First-principles data

When potassium lithium gallium arsenide (K2LiGaAs2) (space group Ibam) is calculated with GGA-PBE, the magnetic moment per formula unit is 0.00 μB.

When the V-Fe compound VFe2 (space group Fd-3m) is calculated with LDA (VWN) (remark: doubtful; another spin order may be lower), the magnetic moment is 0.91 μB per formula unit.

When Co2Ta9S6 (space group P-62m) is calculated with r2SCAN meta-GGA, the magnetic moment is 0.00 μB/formula unit.

We ran r2SCAN+U+rVV10 on Fr3Mn2Br8 (space group R-3m) and found that its magnetic moment per formula unit is 9.00 μB.

We ran r2SCAN+rVV10 on rhombohedral Cr2Se3 (space group R-3) and found that its magnetic moment is 6.0 μB per formula unit.

When barium strontium gold nitride (BaSrAuN) (space group R3m) is calculated with r2SCAN meta-GGA, the total spin moment is 0.00 μB per formula unit.

We ran BEEF-vdW on the Ru-Co-Ni compound Ru2CoNi (space group Pmmm) (remark: another spin order may be lower) and found that its magnetic moment is 1.37 μB per formula unit.

When barium yttrium tungsten oxide (Ba2YWO6) (space group C2/m) is calculated with r2SCAN+U, the total magnetic moment per formula unit is 0.00 μB.

We ran GGA-PBEsol on CaCu5-type lanthanum pentanickel and found that its net magnetic moment is 1.34 μB per formula unit.

We ran r2SCAN+rVV10 on Ba11Te9Cl4 (space group R-3m) and found that its total magnetic moment per formula unit is 0.00 μB.

We ran GGA-PBEsol on cadmium iron mercury telluride (Cd2FeHgTe4) (space group Pmm2) and found that its net magnetic moment is 0.00 μB per formula unit.

We ran GGA-PBE on lanthanum manganese silicide (La2MnSi2) (space group Pbam) (remark: another spin order may be lower) and found that its magnetic moment is 3.55 μB/formula unit.

When Al2SeO6 (space group P21212) is calculated with HSE06 hybrid DFT, the total magnetization per formula unit is 0.00 Bohr magnetons.

When Zr5C4O (space group C2/m) is calculated with r2SCAN meta-GGA, the total magnetic moment is 0.00 μB per formula unit.

We ran r2SCAN meta-GGA on barium niobium oxide (Ba13Nb14O42) (space group P-1) and found that its magnetic moment is 0.00 μB per formula unit.

When AlGe2Bi (space group Cc) is calculated with r2SCAN+rVV10, the magnetic moment is 0.00 μB/formula unit.